DFT results

Task: estimate the GGA-PBEsol result for Hf4TiN5 (space group I4/m).
Answer: unit cell volume 221.1 Å³, number of formula units Z 2 and volume per atom 11.06 Å³

Q: What does r²SCAN give for Nb4InC3 (space group No. 194)?
A: The unit cell volume is 216.3 Å³ and the number of atoms in the cell is 16.

Q: What does r²SCAN give for SrCo2SiGe (space group No. 107)?
A: The unit cell volume is 170.7 Å³ and the number of atoms in the cell is 10.

Task: estimate the GGA-PBEsol result for ZnNiP (space group No. 129).
Answer: unit cell volume (Z = 2) 76.89 Å³

Task: estimate the PET-MAD-S 1.6 (machine-learned potential) result for GaTaO4 (space group Cmmm).
Answer: unit cell volume (12 atoms) 130.0 Å³

Q: What does DFT-LDA give for Ba2SSe (space group No. 123)?
A: The unit cell volume is 130.2 Å³ and the number of atoms in the cell is 4.

Task: estimate the r²SCAN result for MgMn4Ge3 (space group No. 65).
Answer: unit cell volume (Z = 2) 250.4 Å³

Q: What does PET-OMat-S (machine-learned potential) give for TaWN2 (space group No. 123)?
A: The unit cell volume is 42.53 Å³ and the number of atoms in the cell is 4.